monoclinic MgInF₅ (C2/c, No. 15); HSE06; calculated Eg: 6.93 eV
Al₀.₇₅Ga₀.₂₅As–AlAs heterointerface grown on AlAs(001); HSE06 + spin-orbit coupling; conduction-band edge of AlAs above that of Al₀.₇₅Ga₀.₂₅As: -0.133 eV; valence-band edge of Al₀.₇₅Ga₀.₂₅As above that of AlAs: 0.155 eV; calculated energy gap of Al₀.₇₅Ga₀.₂₅As: 1.971 eV; calculated energy gap of AlAs: 1.992 eV
tetragonal Sr₄GeAs₄ (P4₂/nmc, No. 137); HSE06; calculated Eg (direct): 0.66 eV; calculated band gap in the presence of spin-orbit coupling: 0.59 eV
tetragonal SrPtGe₃ (I4mm, No. 107); r2SCAN; Sr-site Vzz: 1.48 ×10²¹ V/m²; quadrupole asymmetry parameter for strontium: 0.00; absolute value of the nuclear quadrupole coupling constant of strontium: 10.9 MHz; highest NQR transition frequency for Sr: 1.82 MHz
orthorhombic Sc₅Si₄ (Pnma, No. 62); r2SCAN; mean Bader atomic volume of scandium: 11.9 Å³; mean Bader atomic volume of silicon: 27.8 Å³
triclinic C₁₂H₂₄Ca₂N₆NiO₂₄ (P1̄, No. 2); r2SCAN+U+rVV10; average volume per atom: 9.4 A^3/atom
monoclinic PdAuSe₄ (C2/m, No. 12); r2SCAN; interband contribution to ε2 at 0.5 eV: 78; interband contribution to ε2 at 0.75 eV: 74; interband contribution to ε2 at 1 eV: 59; interband contribution to ε2 at 1.25 eV: 41; interband contribution to ε2 at 1.5 eV: 30; interband contribution to ε2 at 2 eV: 19
tetragonal Ca₂Rh₃IrP₄ (P4̄m2, No. 115); r2SCAN; ħω_p: 3.97 eV; RMS Fermi velocity: 5.51 ×10⁵ m/s; ρ·λ: 18.1 ×10⁻¹⁶ Ω m²; smallest principal plasma frequency: 1.73 eV; maximum plasma frequency: 4.71 eV; resistivity × MFP along the best axis: 12.9 ×10⁻¹⁶ Ω m²